With HSE06, we obtain for Li2Be2PBi [P4mm] a theoretical band gap of 0.89 eV.
Calculations on Nd3O6Sc [No. 148] with HSE06 (remark: 4f levels left out) yield a theoretical band gap of 5.78 eV.
With HSE06, we obtain for As2Se3 [P21] a theoretical band gap of 1.74 eV. In the lab, As2Se3 (amorphous) shows an optical gap of 1.73 eV (optical absorption and reflectivity).
Calculations on ScSe3Tl3 [No. 11] with r²SCAN+rVV10 yield a theoretical band gap of 0.62 eV.
Calculations on Cr2Cs3H9 [No. 194] with HSE06 yield a theoretical band gap of 4.76 eV.
Calculations on the (110) surface plane of Z-phase CrNNb (d_slab = 8.5 Å) with PBEsol yield a theoretical band gap of 0.00 eV.
Calculations on a (001)-cut slab of GeHf (~10 Å thick) with HSE06 yield a theoretical band gap of 0.00 eV.
With r²SCAN+rVV10, we obtain for RuBi4Cl2 [I4/m] a theoretical band gap of 0.68 eV.